r²SCAN gives Rh3Sb [P63/mmc] a resistivity–mean free path product along the worst axis of 15.0 ×10⁻¹⁶ Ω m². r²SCAN predicts that BiTiS2 [P2/c] has a resistivity–mean free path product along the worst axis of 18.1 ×10⁻¹⁶ Ω m². r²SCAN predicts that intermetallic ScMg$_5$ [#65] has a resistivity–mean free path product along the worst axis of 17.3 ×10⁻¹⁶ Ω m². r²SCAN predicts that Mg5NiCu4 [P4/mmm] has a resistivity–mean free path product along the worst axis of 10.2 ×10⁻¹⁶ Ω m² and a spin polarization P of the electric current of 14 %. r²SCAN gives zirconium molybdenum indium carbide (Zr$_4$Mo$_2$In$_3$C$_3$) [#15] a resistivity–mean free path product along the worst axis of 54.6 ×10⁻¹⁶ Ω m². r²SCAN gives La4C2N5 [C2/m] a resistivity–mean free path product along the worst axis of 88.3 ×10⁻¹⁶ Ω m². r²SCAN predicts that HfNbRu2 [P4/mmm] has a resistivity–mean free path product along the worst axis of 10.1 ×10⁻¹⁶ Ω m² and a spin polarization P of the electric current of 6 %. r2SCAN+rVV10 predicts that CaIrSn [P4/nmm] has a resistivity–mean free path product along the worst axis of 27.9 ×10⁻¹⁶ Ω m². r²SCAN gives intermetallic MgZr$_3$Fe$_8$ [#160] a resistivity–mean free path product along the worst axis of 28.8 ×10⁻¹⁶ Ω m² and a spin polarization P of the electric current of 47 %. r²SCAN gives Sc2CoNi2 [Immm] a resistivity–mean free path product along the worst axis of 40.8 ×10⁻¹⁶ Ω m². r²SCAN gives ordered Sn$_{0.5}$Ge$_{0.5}$S [#25] a resistivity–mean free path product along the worst axis of 549 ×10⁻¹⁶ Ω m². r²SCAN gives ScRu2Al2 [P4/mbm] a resistivity–mean free path product along the worst axis of 22.8 ×10⁻¹⁶ Ω m². r²SCAN predicts that barium silver nitride (Ba$_4$Ag$_2$N) [#139] has a resistivity–mean free path product along the worst axis of 60.1 ×10⁻¹⁶ Ω m². r²SCAN predicts that Cu3Te2Se [Imm2] has a resistivity–mean free path product along the worst axis of 15.9 ×10⁻¹⁶ Ω m². r²SCAN predicts that HfRh2Pt8 [C2/m] has a resistivity–mean free path product along the worst axis of 14.6 ×10⁻¹⁶ Ω m² and a spin polarization P of the electric current of -3 %. r2SCAN+rVV10 predicts that SnSbTeSe2 [P21/m] has a resistivity–mean free path product along the worst axis of 87.4 ×10⁻¹⁶ Ω m². r²SCAN predicts that Cs3Ag2InF9 [P-3m1] has a resistivity–mean free path product along the worst axis of 238 ×10⁻¹⁶ Ω m² and a spin polarization P of the electric current of -100 %. r2SCAN+rVV10 predicts that manganese rhodium sulfide (Mn$_2$RhS$_6$) [#12] has a resistivity–mean free path product along the worst axis of 104 ×10⁻¹⁶ Ω m² and a spin polarization P of the electric current of 63 %. r²SCAN gives intermetallic Ir$_2$TiSn [#139] a resistivity–mean free path product along the worst axis of 78.3 ×10⁻¹⁶ Ω m². r²SCAN predicts that scandium nickel carbide (ScNiC$_2$) [#129] has a resistivity–mean free path product along the worst axis of 13.9 ×10⁻¹⁶ Ω m². r2SCAN+rVV10 predicts that barium tin bismuth arsenide (Ba$_2$SnBiAs) [#11] has a resistivity–mean free path product along the worst axis of 980 ×10⁻¹⁶ Ω m². r²SCAN predicts that intermetallic Ti$_6$Co$_2$Rh [#71] has a resistivity–mean free path product along the worst axis of 26.9 ×10⁻¹⁶ Ω m² and a spin polarization P of the electric current of 2 %. r2SCAN+rVV10 gives YZrBi [I4/mmm] a resistivity–mean free path product along the worst axis of 41.2 ×10⁻¹⁶ Ω m². r²SCAN gives Hf6AlN [R-3] a resistivity–mean free path product along the worst axis of 23.1 ×10⁻¹⁶ Ω m². r²SCAN gives intermetallic EuNi$_2$Cu$_3$ [#191] a resistivity–mean free path product along the worst axis of 14.1 ×10⁻¹⁶ Ω m² and a spin polarization P of the electric current of -31 %. r²SCAN predicts that intermetallic Hf$_5$Mn$_4$Al [#123] has a resistivity–mean free path product along the worst axis of 120 ×10⁻¹⁶ Ω m². r²SCAN gives YSc2Zr2 [P4/mbm] a resistivity–mean free path product along the worst axis of 26.2 ×10⁻¹⁶ Ω m². r²SCAN gives ordered Mg$_{2.5}$Zn$_{0.5}$Au$_2$ [#123] a resistivity–mean free path product along the worst axis of 11.1 ×10⁻¹⁶ Ω m². r²SCAN gives intermetallic Ta$_5$Fe$_4$Ru [#123] a resistivity–mean free path product along the worst axis of 20.0 ×10⁻¹⁶ Ω m² and a spin polarization P of the electric current of 54 %. r²SCAN predicts that BaMgZn2Ga [Imm2] has a resistivity–mean free path product along the worst axis of 17.0 ×10⁻¹⁶ Ω m². r²SCAN predicts that intermetallic HfTi$_4$Ni [#123] has a resistivity–mean free path product along the worst axis of 15.9 ×10⁻¹⁶ Ω m². r²SCAN gives Rh5AuZn6 [Immm] a resistivity–mean free path product along the worst axis of 14.2 ×10⁻¹⁶ Ω m².